Calculated properties

crystal; space group; functional; result
Co₅Mg₂O₇; Imm2; rigid-ion Morse (force field); "cell volume V 337.2 Å³; number of formula units Z 2"
CGeSiSn₅; Pm; PET-OMAD-S (machine-learned potential); "cell volume V 206.7 Å³; number of formula units Z 1"
CuRh₃Y₂; R-3m; DFT (r2SCAN); "cell volume V (hexagonal axes) 309.8 Å³; number of atoms in the cell 18"
Al₂CuY; R-3m; DFT (r2SCAN); "cell volume V (hexagonal axes) 644.8 Å³; number of atoms in the cell 36"